Computed values

Hf2InN [R-3m, no. 166] by DFT (r2SCAN) -> minimum Hf–N interatomic distance 2.25 angstrom, minimum Hf–In interatomic distance 3.09 angstrom
In2Al2PAs3 [Cmm2, no. 35], -3% (001) biaxial strain by DFT (LDA) -> computed band gap 0.77 eV
Hf4InAsN2 [P-6m2] by DFT (r2SCAN) -> interband imaginary permittivity ε″ at 3 eV 15, interband imaginary permittivity ε″ at 5 eV 7.6
W4Nb3 [R3m] by DFT (r2SCAN) -> density of states within about 0.2 eV of the Fermi energy 0.502 states/eV per atom